Calculated properties

1. ordered W₀.₅Mo₀.₅Se₀.₂₅S₁.₇₅ (Cm): PBE+D3(BJ) unit cell volume 423.1 Å³, number of atoms in the cell 24
2. Ge₂Mn₂Th (I4/mmm): SevenNet-l3i5 (machine-learned potential) cell volume 176.5 Å³, number of atoms in the cell 10, volume per atom 17.65 Å³
3. Ca2GaGeN2 (P4mm): r2SCAN+rVV10 unit cell volume 93.84 Å³, number of formula units Z 1
4. InLaO (P4/nmm): MACE-MPA-0 (machine-learned potential) unit cell volume (Z = 2) 142.9 Å³
5. MoTa (C2/m): r2SCAN+SOC unit-cell volume (12 atoms) 200.4 Å³
6. Cd₃Hg₂Te₆Zn (P3m1): PBEsol unit cell volume 396.9 Å³, number of formula units Z 1
7. S₄SnZr (P4̄m2): PET-OMat-S (machine-learned potential) unit cell volume (Z = 1) 132.7 Å³, volume per atom 22.11 Å³
8. AlPbO3 (P-31m): PBEsol unit cell volume 149.8 Å³, number of atoms in the cell 10
9. Mn2SiO4 (Pnma): r2SCAN unit cell volume 322.0 Å³, number of formula units Z 4
10. Au₇W (I4/mmm): PBEsol unit cell volume (Z = 2) 269.0 Å³
11. NaLi4F5 (R-3m): r2SCAN conventional cell volume (hexagonal axes) 262.2 Å³, number of formula units Z 3
12. CaCu₂O₄ (I4₁/a): r2SCANh cell volume (28 atoms) 303.2 Å³
13. NbSSe (P6₃mc): optB86b-vdW cell volume V (Z = 2) 121.6 Å³
14. LiAgCl2 (P4/mmm): PW91 conventional cell volume 81.33 Å³, number of atoms in the cell 4
15. CoTi (P6̄m2): PBEsol cell volume V (Z = 1) 25.89 Å³, volume per atom 12.94 Å³
16. Au₃Pd (Pmmn): PET-MAD-S 1.6 (machine-learned potential) unit cell volume 137.1 Å³, number of formula units Z 2, volume per atom 17.13 Å³
17. Al₂Ru₃Ti₆Zn (I4/mmm): r2SCAN unit cell volume (Z = 2) 361.9 Å³
18. CaHfPt₂ (P4/mmm): WC unit cell volume 78.90 Å³, number of formula units Z 1
19. SnCuS2 (Pmna): PET-OMAD-S (machine-learned potential) unit cell volume (Z = 2) 155.4 Å³
20. AuPt (Cmmm): LDA cell volume (4 atoms) 63.06 Å³
21. NbS₃SeW (P3m1): PBE+D3(BJ) volume of the conventional unit cell 111.6 Å³, number of atoms in the cell 6
22. ordered MoS₀.₅SeTe₀.₅ (P3m1): PBE+D3(BJ) unit-cell volume 120.3 Å³, number of atoms in the cell 6, volume per atom 20.04 Å³
23. Cu₃NiPt₂ (P3̄m1): PBE unit cell volume (Z = 1) 79.83 Å³
24. GaTaO4 (Pca21): HSEsol volume of the conventional unit cell (Z = 4) 230.4 Å³
25. HNPa₂Te₂ (Ibam): r2SCAN conventional cell volume (Z = 4) 497.3 Å³
26. C₄H₂₄Cl₇LuN₄ (Pba2): r2SCAN+rVV10 cell volume (Z = 2) 923.2 Å³
27. CaGa₆Pt (P4/mmm): r2SCAN unit-cell volume (8 atoms) 150.2 Å³
28. As₄C₂Si (Pn3̄m): PET-MAD-S 1.6 (machine-learned potential) conventional cell volume 812.5 Å³, number of formula units Z 2
29. N₄Re₂Zn (Pnnm): r2SCAN unit cell volume (14 atoms) 151.6 Å³, volume per atom 10.83 Å³
30. Ba₂Pd₄Si₃ (Cmce): r2SCAN unit cell volume 725.4 Å³, number of atoms in the cell 36
31. CFeNiY₂ (P4/mmm): r2SCAN unit cell volume (5 atoms) 88.15 Å³
32. MgO₁₂V₅ (C2): PBEsol unit cell volume (36 atoms) 475.1 Å³